HoIr2Si2(103) surface (I4/mmm), Ir termination above Si | r²SCAN | surface energy: 1.90 J/m2
La2Ni3PtGa4 (P-4m2) | r²SCAN | electrons per atom (filled shells, La 5d): 2.2 | band centre from the Fermi level (filled shells, La 5d): -2.62 eV | electrons per atom (filled shells, La 4f): 0.2 | band centre from the Fermi level (filled shells, La 4f): -1.70 eV | electrons per atom (filled shells, Ni 3d): 8.8 | band centre from the Fermi level (filled shells, Ni 3d): -1.83 eV
HgBiAs (P3m1) | HSE06 | calculated band gap with spin-orbit coupling: 0.00 eV
Y3ZnGa2 (P-3m1) | r²SCAN | magnetic moment: 0.00 μB/atom
Ti5FeCo6 (Immm) | r²SCAN | elastic constant (C11): 297 GPa | elastic constant (C12): 110 GPa | elastic constant (C13): 92.8 GPa | elastic constant (C22): 278 GPa | elastic constant (C23): 111 GPa | elastic constant (C33): 299 GPa
Bi3S4 (R-3m), +0.8% equibiaxial strain in (0001) | HISS | calculated band gap: 0.00 eV
Fe2Co3Al(10-12) surface (P-3m1) | RPBE (remark: on (10−12), nearest to Co) | barrier to splitting gaseous H2 in RPBE: 0.14 eV | transition-state energy for splitting H2 in RPBE: 0.14 eV
Ti4Ir2N (Fd-3m) | r²SCAN | states at the Fermi level: 0.92 per eV per atom
Y5Mg13Cu5 (Cmcm) | r²SCAN | nearest neighbours (Mg–Cu): 2.70 Å | nearest neighbours (Y–Cu): 2.94 Å
indium bismuthide (InBi) (P4/mmm), pressure: 1 GPa | PBEsol | density of states within about 0.2 eV of the Fermi level: 0.573 states/eV per atom
TiRuFeGe (F-43m), uniaxial ε_[001] = +3%, ε⊥ = 0 | PBEsol | energy relative to the unstrained cell: 13.56 meV/atom | uniaxial stress, positive in tension: 10.92 GPa
ScRuIrSn (F-43m), 193Ir Mössbauer resonance | r²SCAN | isomer shift against Ir metal (Ir): -0.65 mm/s | quadrupole splitting (Ir): 0.00 mm/s
Mg4HgS5 (R3m) | PBEsol | electron effective mass: 0.20 m_e
KCmS4 (P4/nbm) | r²SCAN | energy above hull: 7 meV/atom | cohesive energy: 4.12 eV/atom | density: 4.79 g/cm³ | net moment: 0.00 μB per formula unit | formation energy with spin-orbit coupling: -1.367 eV/atom
Bi(SeO3)Cl (Pnma) | r²SCAN | nearest neighbours (Se–O): 1.70 Å | nearest neighbours (Bi–O): 2.23 Å | nearest neighbours (Bi–Cl): 2.97 Å
nickel hydrazinium sulfate (Ni(N2H5)2(SO4)2) (P-1) | r²SCAN+U+rVV10 | shear modulus: 20.6 GPa | Young's modulus: 54.7 GPa | Poisson ratio: 0.33 | density: 2.54 g/cm³ | hydrostatic bulk modulus: 49.4 GPa | universal anisotropy index: 3.2
K3Au3As2 (R-3m) | r²SCAN+rVV10 | highest phonon frequency: 240 cm-1 | highest longitudinal phonon frequency at gamma: 240 cm-1 | mean phonon frequency: 105 cm-1 | Debye temperature of the mean phonon frequency: 202 K | widest phonon gap: 25 cm-1 | zero point energy: 19.6 meV/atom
Ho3Rh3Ga8 (Immm) | r²SCAN | mean Bader basin volume (Ho): 16.2 Å³ | mean Bader basin volume (Rh): 19.3 Å³ | mean Bader basin volume (Ga): 17.5 Å³
CaCu1.5Au0.5Si2 (I4/mmm), random solid solution | r²SCAN | mean nearest neighbour distances (Cu–Si): 2.41 Å | mean nearest neighbour distances (Au–Si): 2.50 Å
Fe3Ir (P2/m) | r²SCAN | plasma frequency: 5.42 eV | rms Fermi velocity: 6.34 ×10⁵ m/s | resistivity times mean free path: 11.9 ×10⁻¹⁶ Ω m² | lowest plasma frequency: 5.03 eV | highest plasma frequency: 5.87 eV | resistivity times mean free path along best axis: 10.0 ×10⁻¹⁶ Ω m²
HfCuGe (I4/mmm) | r²SCAN | rms displacement along one axis at 0 K (Hf): 0.029 Å | rms displacement along one axis at 0 K (Cu): 0.044 Å | rms displacement along one axis at 0 K (Ge): 0.036 Å
YAlN2 (P3m1) | PBEsol | elastic Debye temperature: 439.4 K
Ca3Au2Bi2 (Cmmm) | r²SCAN+rVV10 | states at Fermi level with spin-orbit coupling: 0.27 per eV per atom
Ba4Mn3O10(001) surface (Cmce), half a plane of O termination above BaMnO2, Ba, 2 O, Mn, 2 O, Ba, BaMnO2, 2 O and Mn, from the bulk band edges | r²SCAN+U | surface ionization energy: 5.75 eV
Sc2Ta (C2/m) | r²SCAN | field gradient Vzz (Ta): -10.2 ×10²¹ V/m² | field gradient's asymmetry (Ta): 0.44 | quadrupole coupling size (Ta): 785 MHz | highest NQR line (Ta): 165 MHz
PtSSe (P-3m1), two-dimensional structure, 4 monolayers | r²SCAN+D3(BJ) | cleavage energy: 0.43 J/m2
Ta2TiSi2C5 (P3m1), P3m1 ordering, 40% unlike pairs | RPA@r²SCAN | energy relative to the P3m1 order with 20% unlike pairs: 43.15 meV/atom
a-AlZrHfOxNy (Al:Zr:Hf = 65:27:8, O:N = 50:50) | r²SCAN with HSE06's shift (remark: a learned potential made the glass) | calculated Tauc gap: 3.75 eV | refractive index at 633 nm: 2.171
Ga7S10 (R32) | r²SCAN | elastic constant (C11): 51.1 GPa | elastic constant (C12): 10.7 GPa | elastic constant (C13): 11.2 GPa | elastic constant (C33): 80.8 GPa | elastic constant (C44): 22.1 GPa | elastic constant (C14): -2.7 GPa
PbCd2S3 (C2/c) | PBEsol | formation energy: -0.54 eV/atom
KReH2Cl8 (P-1) | r²SCAN+rVV10 shifted to the HSE06 gap | refractive index at long wavelengths: 2.23 | electronic permittivity: 4.98 | refractive index at 589 nm: 1.97 | birefringence at long wavelengths: 0.750 | birefringence at 589 nm: 0.726 | onset of direct absorption at 1 per μm: 1.26 eV
MnNiRuGe (F-43m) | r²SCAN | interband ε2 (0.5 eV): 31 | interband ε2 (0.75 eV): 14 | interband ε2 (1 eV): 10 | interband ε2 (1.25 eV): 13 | interband ε2 (1.5 eV): 17 | interband ε2 (2 eV): 21